Formula & Space group & Case & experiment & Functional & Remark & Result \\
\hline
hexagonal CaRb6Te4 & P63mc, No. 186 & - & - & r2SCAN+rVV10 & - & mean Bader charge on rubidium atoms 0.77 e; mean Bader charge on calcium atoms 1.42 e; mean Bader charge on tellurium atoms -1.51 e \\
LiMn2O4 & C2/m & - & - & r2SCAN+U & - & effective density of states in the valence band at room temperature 1.8e+20 cm⁻³; splitting between the top valence band and the next same-spin band 1.62 eV; energy distance to the opposite-spin VBM 0.09 eV \\
Li8Ti4O11 & P1 & - & - & r²SCAN & - & V/N 9.2 Å3/atom \\
PbB2O3F2 & P31m & - & - & TPSS & doubtful: it includes the strain energy of another functional's geometry & ΔHf -2.41 eV/atom \\
CuAu-type IrNb & - & - & Young's modulus 268 GPa (L1_0) & r²SCAN & - & orientation-averaged shear modulus G 108 GPa; orientation-averaged Young's modulus 287 GPa; ν_iso 0.327; elastic tensor component C33 471 GPa; elastic tensor component C44 134 GPa; elastic tensor component C66 47.8 GPa \\
BiSeCl & P3m1 & - & - & HSE06+D3 & - & V/N 30.4 Å3/atom \\
rhombohedral Pt2IrBa6 & R-3, No. 148 & cobalt at the iridium position, 1 out of 4 & - & SevenNet-0 (machine-learned potential) & - & energy of substitution 1.53 eV \\
CaAg2(SeO3)2 & C2/m & - & - & r²SCAN & has imaginary modes & wavenumber of the most imaginary phonon mode -18 cm⁻¹; maximum phonon wavenumber 853 cm⁻¹; highest zone-centre LO frequency 853 cm⁻¹ \\
orthorhombic Ti2GeSi & Amm2, No. 38 & - & - & r²SCAN & - & TCR at room temperature 0.40 % per K; specific electrical resistance at 77 K 2.4 μΩ-cm; 8 nm wire resistivity at room temperature along the best of three axes 48 μΩ-cm; current-weighted electron mean free path at room temperature 12 nm; transport relaxation time τtr (Drude model, 300 K) 29 fs; Wiedemann–Franz electronic thermal conductivity at room temperature 29 W/(m K) \\
orthorhombic SnCuBi2S5 & Cmc21, No. 36 & - & - & r²SCAN & - & Drude plasma frequency 1.78 eV; Fermi-surface rms average of vF 2.88 ×10⁵ m/s; figure of merit ρ0λ 46.9 ×10⁻¹⁶ Ω m²; min. plasma freq. 1.62 eV; maximum plasma frequency 1.99 eV; ρ × λ (best axis) 37.7 ×10⁻¹⁶ Ω m² \\
Y2WO6 & P212121 & neutral W vacancy, site 4a at 0.07 0.48 0.06, W-rich & - & r²SCAN & - & E_f 13.94 eV \\
hexagonal BiZnNa & P63mc, No. 186 & - & - & PET-OMat-S (machine-learned potential) & - & elastic tensor component C44 20.51 GPa; Poisson's ratio (Hill) 0.264; vL (polycrystal) 2.964 km s⁻¹; transverse sound velocity vt of the polycrystalline aggregate 1.678 km s⁻¹; θD^el 188.4 K \\
La6HfO12 & R-3 & - & - & r²SCAN & - & theoretical electronic band gap 0.00 eV \\
Ca2Mg3Ag2 & C2/m & - & - & r²SCAN & - & real part of the dielectric function at 633 nm -14; imaginary part of the dielectric constant at a wavelength of 633 nm 10 \\
orthorhombic C5H6OS & P212121, No. 19 & - & - & r2SCAN+rVV10 & - & ΔHf -0.12 eV/atom \\
tetragonal Pt2CoZr & P4/mmm, No. 123 & - & - & r²SCAN & - & 4d orbital population per Zr atom (occupied states) 3.0; band center ε_4d − EF of occupied Zr states -3.60 eV; 3d orbital population per Co atom (occupied states) 7.8; band center ε_3d − EF of occupied Co states -2.15 eV; 5d orbital population per Pt atom (occupied states) 8.9; band center ε_5d − EF of occupied Pt states -4.16 eV \\
trigonal HfInS2 & P3m1, No. 156 & - & - & r2SCAN+rVV10 & - & absolute value of the nuclear quadrupole coupling constant of hafnium 498 MHz; position of the highest-frequency peak in the hafnium NQR spectrum 107 MHz \\
BaIr2Al3 & Cmcm & - & - & r²SCAN & - & 5p orbital population per Ba atom (occupied states) 5.9; band center ε_5p − EF of occupied Ba states -13.68 eV; 5d orbital population per Ir atom (occupied states) 8.3; band center ε_5d − EF of occupied Ir states -2.91 eV; 3p orbital population per Al atom (occupied states) 2.3; band center ε_3p − EF of occupied Al states -3.34 eV \\
triclinic C18H14BrN & P1, No. 1 & - & - & r2SCAN+rVV10 & - & ΔHf 0.06 eV/atom \\
monoclinic In3AsTe3 & Cm, No. 8 & - & - & r2SCAN + SOC & The undoped crystal's own electrons and holes change the coefficient by 10 μV/K or more up to 10¹⁸ per cm³ at 300 K, up to 10¹⁹ at 600 K and up to 10²⁰ at 900 K, and the second set's often at heavier doping and lower temperature too. Those values, of which some even have their sign reversed, hang on the gap, and on giving electrons and holes the same relaxation time. r2SCAN usually makes a gap too narrow. HSE06 gives these bands a gap of 0.37 eV & intrinsic Seebeck coefficient along the direction of highest electrical conductivity at room temperature -13 μV/K; intrinsic Seebeck coefficient along the direction of highest electrical conductivity at 600 K 8 μV/K; intrinsic Seebeck coefficient along the direction of highest electrical conductivity at 900 K 9 μV/K; intrinsic Seebeck coefficient along the second most conductive axis at room temperature -161 μV/K; intrinsic Seebeck coefficient along the second most conductive axis at 600 K -136 μV/K; intrinsic Seebeck coefficient along the second most conductive axis at 900 K -139 μV/K \\
hexagonal LaCaKH6 & P-6, No. 174 & - & - & r²SCAN & - & energy separation between the two highest valence bands 0.18 eV \\
tetragonal Pt2NiMg & I4/mmm, No. 139 & - & - & r²SCAN & - & V/N 14.2 Å3/atom \\
monoclinic LiCs2Cl3 & C2/c, No. 15 & - & - & HSE & - & theoretical minimum direct band gap 6.47 eV; theoretical Eg (with SOC) 6.45 eV \\
rhombohedral CrAgLi2Cl6 & R3, No. 146 & - & - & r2SCAN+U & - & electron effective mass m* 3.00 m₀ \\